calcium ferrite-type MgAl2O4 (Pnma), Cl on O's site, site 4c at 0.3 0.25 0.83, in the growth that favours it most | r2SCAN with HSE06 band edges (remark: further charges may be stable) | formation energy (E$_F$ = E$_g$/2) 2.50 eV
rhombohedral K$_2$Ge(IO$_3$)$_6$ (R$\bar{3}$), substitutional N on the O site (N$_\text{O}$), site 18f at 0.08 0.16 0.1, in equilibrium with the phases into which the crystal would decompose | r2SCAN with HSE06 band edges | formation energy (E$_F$ = E$_g$/2) 5.34 eV
trigonal SrAs$_2$O$_6$ (P$\bar{3}$1m), substitutional Li on the Sr site (Li$_\text{Sr}$), in the growth that favours it most | r2SCAN with HSE06 band edges | formation energy (E$_F$ = E$_g$/2) 0.83 eV
Sr2LaGaO5 (Fmmm), Sr vacancy, site 8f at 0.25 0.25 0.25, in the growth that favours it most | r2SCAN with HSE06 band edges (remark: further charges may be stable) | formation energy (E$_F$ = E$_g$/2) -0.39 eV
monoclinic LaBi$_3$Te$_6$ (P2$_1$/m), substitutional Sn on the Bi site (Sn$_\text{Bi}$), site 2e at 0.6 0.25 0.15, in the growth that favours it most | r2SCAN+rVV10 with HSE06 band edges | formation energy (E$_F$ = E$_g$/2) 0.13 eV
tetragonal Cd$_4$BeSe$_5$ (I$\bar{4}$), native Be interstitial (Be$_\text{i}$), in the growth that favours it most | r2SCAN+rVV10 with HSE06 band edges (remark: further charges may be stable) | formation energy (E$_F$ = E$_g$/2) 1.09 eV
orthorhombic yttrium metaborate (YB$_3$O$_6$) (Ibam), substitutional Cl on the O site (Cl$_\text{O}$), site 8j at 0.07 0.16 0, in the growth that favours it most | r2SCAN with HSE06 band edges | formation energy (E$_F$ = E$_g$/2) 1.64 eV
trigonal barium metatantalate (BaTa$_2$O$_6$) (P$\bar{3}$1m), substitutional K on the Ba site (K$_\text{Ba}$), in the growth that favours it most | r2SCAN with HSE06 band edges | formation energy (E$_F$ = E$_g$/2) 0.14 eV